First-principles data

CuAl (space group Pmmn, no. 59) / DFT-PBE / cell volume 54.68 Å³ / number of atoms in the cell 4
Al2Mn (space group Fm-3m, no. 225) / DFT (r2SCAN) / cell volume (12 atoms) 211.2 Å³ / volume per atom 17.60 Å³
CoPtPdSi3 (space group P4mm, no. 99) / DFT-PBEsol / cell volume 76.75 Å³ / number of formula units Z 1
LiBiO2 (space group R-3m) / PBE+D3(BJ) / cell volume (hexagonal axes, Z = 3) 162.1 Å³
Y2Sc5N7 (space group C2/m, no. 12) / PET-MAD-S 1.6 (machine-learned potential) / cell volume (28 atoms) 344.8 Å³
SnSiO4 (space group P21, no. 4) / DFT-PBE / cell volume 221.7 Å³ / number of formula units Z 2 / volume per atom 18.47 Å³
Zr5Mo (space group P4/mmm, no. 123) / MACE-MPA-0 (machine-learned potential) / cell volume (6 atoms) 130.6 Å³ / volume per atom 21.77 Å³
FeCo2NiB4 (space group Pm, no. 6) / MACE-MPA-0 (machine-learned potential) / cell volume (Z = 1) 62.37 Å³ / volume per atom 7.796 Å³
VRh3 (space group P63/mmc, no. 194) / SevenNet-l3i5 (machine-learned potential) / cell volume 111.0 Å³ / number of atoms in the cell 8
AgBiSe (space group Pnma, no. 62) / DFT-PBEsol / cell volume 355.4 Å³ / number of formula units Z 4
Li3Y3AgCuZn (space group P-6, no. 174) / DFT (r2SCAN) / cell volume (9 atoms) 192.9 Å³
Ti2CP (space group P63/mmc, no. 194) / DFT (r2SCAN) / cell volume (Z = 2) 100.9 Å³
CaCdF2Cl2 (space group P2/m, no. 10) / r2SCAN+D3(BJ) / cell volume (12 atoms) 234.9 Å³ / volume per atom 19.58 Å³
AcSBr (space group Pnma, no. 62) / r2SCAN+rVV10 / cell volume (12 atoms) 342.0 Å³
W5Mo2N7 (space group P-6m2, no. 187) / DFT (r2SCAN) / cell volume (14 atoms) 143.3 Å³
Ta5W4 (space group P-3m1) / DFT-PBEsol / cell volume (Z = 1) 150.0 Å³